Calculated properties

Compound & Symmetry & Theory & Result \\
\hline
CuF3 & P6322 & PET-MAD-S 1.6 (machine-learned potential) & cell volume (8 atoms) 85.01 Å³ \\
Y3W2SbO12 & P2 & r²SCAN & unit cell volume 455.0 Å³; number of formula units Z 2 \\
Co3Sn2Ge2 & Immm & PET-OMat-S (machine-learned potential) & cell volume 221.5 Å³; number of atoms in the cell 14; volume per atom 15.82 Å³ \\
LuScTe2 & P-3m1 & r2SCAN+rVV10 & unit cell volume (Z = 1) 105.2 Å³ \\